MnSc2Mg2S6 (C2/m, no. 12), (110) slab, 15.7 Å film / HSE06 hybrid DFT / total magnetic moment per atom 0.45 μB per atom
GaCd2Ag2AsTe6 (Cm, no. 8) / r2SCAN meta-GGA / formation enthalpy -0.27 eV per atom
HgCuAgGeSe4 (I-4, no. 82), CB electrons / r2SCAN+SOC (remark: The undoped crystal's own electrons and holes change the coefficient by 10 μV/K or more up to 10¹⁸ per cm³ at 300 K, up to 10¹⁹ at 600 K and up to 10¹⁹ at 900 K, and the second set's often at heavier doping and lower temperature too. Those values hang on the gap, and on giving electrons and holes the same relaxation time. r2SCAN can close a real gap) / highest power factor normalised by the relaxation time at 300 K 3.5 ×10¹⁰ W/(m K² s) / highest power factor normalised by the relaxation time at 600 K 12 ×10¹⁰ W/(m K² s) / highest power factor normalised by the relaxation time at 900 K 24 ×10¹⁰ W/(m K² s)
Ga3RhY2 (Cm, no. 8) / r2SCAN meta-GGA / G 43.2 GPa / tensile modulus 112 GPa / Poisson's ratio ν 0.30 / theoretical density 6.89 g/cm³ / hydrostatic bulk modulus 91.8 GPa / universal anisotropy 0.47
beta-gallium monosulfide (P6_3/mmc, no. 194), neutral Ga vacancy (V_Ga), Ga-rich / r2SCAN+rVV10 / formation energy 3.33 eV
VAgTe4 (C2/m, no. 12) / r2SCAN+rVV10 / average net Bader charge per Ag atom 0.12 e / average net Bader charge per V atom 1.15 e / average net Bader charge per Te atom -0.32 e
GaIn2BiS6 (C2/c, no. 15) / r2SCAN+rVV10 / absolute value of eQV_zz/h at the indium nucleus 205 MHz / max. NQR freq. (In) 33.3 MHz / Vzz(Ga) -6.65 ×10²¹ V/m² / Ga-site field-gradient asymmetry parameter 0.35 / absolute value of eQV_zz/h at the gallium nucleus 27.5 MHz / max. NQR freq. (Ga) 14.0 MHz
ZnAu3 (P-6m2, no. 187), (11-20) slab, 4.4 Å film / r2SCAN meta-GGA / surface energy σ 1.01 J/m²
IrSm2NaO6 (P2_1/c, no. 14) / r2SCAN meta-GGA / maximum atomic-sphere spin moment excluding 4f moments 0.84 Bohr magnetons / stabilization energy of the best altermagnetic state over the best competing magnetic state -10 meV per magnetic atom
Nb5Mo4Au (P4/mmm) / r2SCAN meta-GGA / elastic constant C11 339 GPa / elastic constant C12 157 GPa / elastic constant C13 153 GPa / elastic constant C33 309 GPa / elastic constant C44 50.0 GPa / elastic constant C66 44.1 GPa
GaIn4Mg15 (P4/mmm, no. 123) / r2SCAN meta-GGA / ε″ (interband, 0.5 eV) 57 / ε″ (interband, 0.75 eV) 26 / ε″ (interband, 1 eV) 45 / ε″ (interband, 1.25 eV) 64 / ε″ (interband, 1.5 eV) 32 / ε″ (interband, 2 eV) 15
B2 ZnLu (Pm-3m, no. 221) / r2SCAN meta-GGA / volume-specific absorption cross-section σ_abs/V of a small sphere in H₂O (400–700 nm) 16 μm²/μm³ / volume-specific absorption cross-section σ_abs/V of a small sphere in H₂O (700–1350 nm) 7.1 μm²/μm³
Mn3SiS2F6 (C2, no. 5) / r2SCAN+U / frequency of the highest phonon mode 792 cm-1 / highest LO phonon frequency at Γ 792 cm-1 / average phonon frequency ⟨ω⟩ 301 cm-1 / Debye temp. (from avg. phonon frequency) 577 K / largest frequency gap in the phonon band structure 157 cm-1 / energy of zero-point lattice vibrations 55.9 meV atom⁻¹
BeMgTe2 (P2/m, no. 10) / r2SCAN+rVV10 / formation enthalpy -0.57 eV per atom
GaZnCuNi (F-43m, no. 216) / r2SCAN meta-GGA / elastic constant C11 170 GPa / elastic constant C12 147 GPa / elastic constant C44 100 GPa
Fe6TaP4 (P-6m2, no. 187) / r2SCAN meta-GGA / formation enthalpy -0.37 eV per atom
In2MoSbO8 (Cmmm) / r2SCAN+U / bulk modulus 197 GPa
Al4Pd3ScLa2 (P-4m2, no. 115) / r2SCAN meta-GGA / La 5d electron count per atom (filled states) 2.1 / occupied La 5d band centre relative to EF -1.98 eV / La 4f electron count per atom (filled states) 0.1 / occupied La 4f band centre relative to EF -1.54 eV / Sc 3d electron count per atom (filled states) 1.7 / occupied Sc 3d band centre relative to EF -1.43 eV
Ca7Sr2 (P-62m, no. 189) / r2SCAN meta-GGA / plasma frequency ωp 2.59 eV / Fermi-surface rms average of vF 3.19 ×10⁵ m/s / ρλ 25.7 ×10⁻¹⁶ Ω m² / minimum unscreened plasma frequency 2.56 eV / maximum plasma energy ħω_p 2.65 eV / electrical resistivity times electron mean free path (ρ·λ) for transport along the best axis 25.1 ×10⁻¹⁶ Ω m²
vacancy-ordered double perovskite rubidium hexachlorozirconate (Fm-3m, no. 225) / HSE06 hybrid DFT / formation enthalpy -2.11 eV per atom
CaNaOF (P4/mmm, no. 123) / r2SCAN meta-GGA / ab-plane effective electron mass 0.55 mₑ / electron effective mass me* along the c direction 0.40 mₑ
Ag2Ti (I4/mmm, no. 139) / PET-OMat-S (machine-learned potential) / frequency of the lowest Γ-point optical mode (negative values denote imaginary frequencies) 141.6 cm-1
Rh3Co2Ta3 (Cmmm, no. 65) / SevenNet-0 (machine-learned potential) / V/N 14.7 Å³/atom
Cs2PaI5Cl (I4mm) / HSE06 hybrid DFT / calculated minimum direct energy gap 3.25 eV